Ca2InN [Cmcm, No. 63] by r²SCAN -> D_calc 3.95 g/cm3, E_hull (compound itself excluded from the hull) -15 meV/atom, E_coh per atom 3.68 eV atom⁻¹, N(EF) 0.28 per eV per atom [measured: Ca2InN (orthorhombic): density 3.915 g/cm³ (single crystal, 160 K, X-ray density from lattice parameters)]
nickel cobaltite [P4_122, No. 91] by r²SCAN+U -> D_calc 5.90 g/cm3 [measured: NiCo2O4 (spinel, Fd-3m): density 6.015 g/cm³ (X-ray density)]
CaCo4In6 [I-42m, No. 121] by r²SCAN -> D_calc 7.34 g/cm3
Co5Al2Te3 [P-3m1, No. 164] by r²SCAN+rVV10 -> D_calc 7.34 g/cm3, E_hull (compound itself excluded from the hull) 49 meV/atom, N(EF) 0.52 per eV per atom
LiBeAl3Si33C36 [Cm] by r²SCANh -> D_calc 3.19 g/cm3, E_hull (compound itself excluded from the hull) 54 meV/atom
BaCu3SbO5 [P4/nmm] by r²SCAN -> D_calc 4.61 g/cm3, E_hull (compound itself excluded from the hull) 320 meV/atom, E_coh per atom 4.20 eV atom⁻¹
Ba2TeF2 [I4/mmm, No. 139] by rev-vdW-DF2 -> D_calc 5.52 g/cm3, E_hull (compound itself excluded from the hull) -13 meV/atom
amorphous Hf78W22 oxide by r²SCAN+rVV10 (remark: a learned potential made the glass) -> material density 8.28 g/cm3